At the SCAN+rVV10 level, neutral V(Fe) in tetragonal Y3Fe2B2N3 (I4/mmm, tetragonal) (50-atom supercell) shows an average DOS within approximately ±0.4 eV of the Fermi level of 0.268 states/eV per atom, a spin polarisation near the Fermi level of -8.76 %, a net spin magnetization integrated over the cell of 14.87 μB and a maximum site-projected spin moment of 2.108 μB.

At the r2SCAN level, tetragonal CaRu2GeP (I4mm, tetragonal) shows a number of 4d electrons per ruthenium atom in filled states of 7.6, a mean energy of the filled ruthenium 4d states measured from the Fermi level of -2.52 eV, a number of 4s electrons per germanium atom in filled states of 1.4, a mean energy of the filled germanium 4s states measured from the Fermi level of -9.05 eV, a number of 4p electrons per germanium atom in filled states of 2.9 and a mean energy of the filled germanium 4p states measured from the Fermi level of -3.58 eV.

According to LDA, Se substituting for O in α-PbO2-type GeO2 (Pbcn) (1 in 16) (remark: doubtful: it includes the strain energy of another functional's geometry) has a substitution energy of 6.87 eV.

At the r2SCAN level, monoclinic Sr4Ge5Si2 (P2/m, monoclinic) shows a worst-axis ρ0λ of 32.3 ×10⁻¹⁶ Ω m².

At the r2SCAN level, Sr3In3Al (C2/m) shows a plasma frequency of 2.54 eV, an rms band velocity at the Fermi level of 3.48 ×10⁵ m/s, a figure of merit ρ0λ of 29.4 ×10⁻¹⁶ Ω m², a lowest plasma frequency ωp of 1.50 eV, an ωp,max of 3.60 eV and a ρλ product along the best axis of 15.4 ×10⁻¹⁶ Ω m².

According to HSE06 + spin-orbit coupling, negative charge carriers (e⁻) in wurtz-stannite Ag2CdGeS4 has a Seebeck coefficient S at T = 900 K and doping concentration 1e+18 cm⁻³ of -429 μV/K, a Seebeck coefficient S at T = 900 K and doping concentration 1e+19 cm⁻³ of -237 μV/K and a Seebeck coefficient S at T = 900 K and doping concentration 1e+20 cm⁻³ of -88 μV/K.

At the DD-RSH-CAM level, S vacancy in 15R-ZnS (R3m) (site 3a at 0 0 0.58) shows a (2+/0) defect level above the top of the valence band of 1.97 eV, a (2+/0) defect level below the bottom of the conduction band of 2.17 eV, a (0/1-) defect level above the top of the valence band of 3.65 eV, a (0/1-) defect level below the bottom of the conduction band of 0.49 eV, a (1-/2-) defect level above the top of the valence band of 3.86 eV and a (1-/2-) defect level below the bottom of the conduction band of 0.28 eV.

At the r²SCAN + spin-orbit coupling level, orthorhombic Ca2GeSe3 (Immm, orthorhombic) shows a ratio of a-axis electrical conductivity to relaxation time at 900 K without doping of 0.00023 ×10¹⁸ per Ω m s, an intrinsic electrical conductivity in the b direction divided by the relaxation time at 900 K of 0.0077 ×10¹⁸ per Ω m s and an undoped electrical conductivity over relaxation time along the c axis at 900 K of 6.7e-05 ×10¹⁸ per Ω m s.

At the r2SCAN level, rhombohedral scandium sesquiselenide (R-3, rhombohedral) shows a cell volume per atom of 24.6 Å³ per atom.

At the r²SCAN with HSE06 band edges level, Nb on Si's site in Mg2Si2As3P (C2) (in the growth that favours it most) shows a formation energy with the Fermi level at midgap of 2.41 eV.

At the r²SCAN+rVV10 with HSE06 band edges level, Pr(i) in triclinic Rb3Pr3P4S16 (P-1, triclinic) (at the allowed chemical potentials that minimize its formation energy) (remark: further charges may be stable) shows an E_form at the VBM (q = 0) of 4.08 eV, an E_form at the VBM (q = -1) of 6.35 eV and an E_form at the VBM (q = -2) of 9.61 eV.

At the r2SCAN level, Tm2Si2O7 (P-1) (remark: 4f levels left out) shows a pressure coefficient of the band gap dE_g/dP of 32.1 meV/GPa, a computed band-gap deformation potential dE_g/d ln V of -4.30 eV, a computed volume deformation potential of the minimum direct band gap of -4.76 eV and a K of 134 GPa.

According to r2SCAN, trigonal La6MnGe2S14 (P3, trigonal) has a first moment of the normalized lanthanum partial phonon density of states of 108 cm^-1, a first moment of the normalized manganese partial phonon density of states of 134 cm^-1, a first moment of the normalized germanium partial phonon density of states of 213 cm^-1 and a first moment of the normalized sulfur partial phonon density of states of 227 cm^-1.

According to PBEsol, Ge(Tl) in tetragonal NaPdTl2F6 (I4/mmm, tetragonal) (1 in every 6 substituted) has a substitution energy of -0.85 eV.

At the PBEsol level, Au2AgSn3In2 (P-4m2) shows a cell volume per atom of 21.8 Å³ per atom.

According to PBEsol, orthorhombic CaCu2SiSe3Te (Amm2, orthorhombic) (Cm site ordering, fraction of unlike pairs = 41%) has a conduction-band effective mass of 0.16 m0.

According to r²SCAN+rVV10, Fm-3m NaI(100) on F-43m AlP(100), fit 2 has a shortest distance across the interface of 2.72 Å.

At the HSE06 level, tetragonal CdBi2SiN4 (I-42m, tetragonal) (under an applied pressure of 10 GPa) shows a computed band gap of 0.00 eV.

At the r²SCAN with HSE06 band edges level, V(Sr) in orthorhombic perovskite strontium zirconium oxide (Pnma, orthorhombic) (at the allowed chemical potentials that minimize its formation energy) (remark: further charges may be stable) shows a formation energy with the Fermi level at midgap of 0.57 eV.

At the Boltzmann equation in r²SCAN, with Ta's mass set to 92.9 level, monoclinic indium orthotantalate (temperature: 300, mass of: Ta, mass: 92.9) shows a share of κ_lat due to interband phonon tunnelling at 300 K (r2SCAN, Boltzmann equation, mass substitution on one element) of 2.85 %, a relative weight of four-phonon processes in the scattering of heat-conducting phonons at 300 K after changing the mass of one atomic species (r2SCAN Boltzmann transport) of 3.7 %, a κ-weighted median phonon MFP at 300 K with mass substitution on one element (Boltzmann transport, r2SCAN meta-GGA) of 50.8 nm, a κph,a (300 K, r2SCAN BTE, modified mass for one atomic species) of 12.57 W/mK, a phonon thermal conductivity along the b axis at T = 300 K from r²SCAN Boltzmann transport calculations with the mass of one atomic species modified of 9.09 W/mK and a c-axis lattice thermal conductivity at 300 K from the Boltzmann transport equation in r2SCAN with the atomic mass of one element altered of 15.05 W/mK.

At the r²SCAN+rVV10 level, triclinic C14H16O4S (P-1, triclinic) shows a density of states effective mass for electrons of 11 m0, a conduction band effective density of states Nc at 300 K of 9.1e+20 cm⁻³, an energy separation between the two lowest conduction bands of 0.27 eV, a mh* of 13 m0, a density of states effective mass of holes of 9.0 m0 and an effective density of states at the valence band edge at 300 K of 6.7e+20 cm⁻³.

At the r2SCAN level, tetragonal Ti3Zn (I4/mmm, tetragonal) shows a Ti 3d PDOS at EF (states/eV/Ti atom) of 0.97 and a Zn 3d PDOS at EF (states/eV/Zn atom) of 0.017.

At the PBEsol+DMFT level, Mg(In) in orthorhombic In2MnTeO8 (Cmmm, orthorhombic) (1 in every 4 substituted) shows a maximum dynamically screened moment of a d shell in the paramagnetic state of 2.971 μB and a largest instantaneous d-electron local moment of 3.185 μB.

According to r²SCAN with spin-orbit coupling, tetragonal Tl2CdSiTe4 (I-42m, tetragonal) (temperature: 300, doping: 20) has a conductivity effective mass at an electron concentration of 10²⁰ cm⁻³ and 300 K of 0.71 m0, a doping-optimized n-type power factor at 300 K for a 10 fs scattering time of 5.0 μW/(cm K²), a doping-optimised n-type power factor along the most favourable axis at 300 K for a 10 fs scattering time of 7.2 μW/(cm K²), a hole conductivity effective mass m*c (p = 10²⁰ cm⁻³, T = 300 K) of 0.62 m0, a p-type power factor maximised over carrier concentration at 300 K for a 10 fs scattering time of 4.6 μW/(cm K²) and a maximum p-type power factor along the best axis at 300 K (τ = 10 fs) of 6.1 μW/(cm K²).